r2SCAN meta-GGA gives the Mössbauer signal from 121Sb nuclei in Sc$_6$Ge$_2$SbSe$_3$ [C2/m, #12] a δ(Sb) relative to InSb of 1.41 mm/s, a Sb quadrupole coupling constant of -0.35 mm/s, a principal EFG component V$_{zz}$ at the Sb site of 0.80 ×10²¹ V/m² and a (V$_{xx}$ − V$_{yy}$)/V$_{zz}$ at the Sb site of 0.41.
r2SCAN meta-GGA gives the 121Sb Mössbauer spectrum of Mg2FeSbO6 [R3] a δ(Sb) relative to InSb of 7.82 mm/s, a Sb quadrupole coupling constant of -0.73 mm/s, a principal EFG component V$_{zz}$ at the Sb site of 1.66 ×10²¹ V/m² and a (V$_{xx}$ − V$_{yy}$)/V$_{zz}$ at the Sb site of 0.01.